Calculated properties

TaBSi2 (P3m1) by rSCAN => volume of the unit cell (4 atoms) 54.81 Å³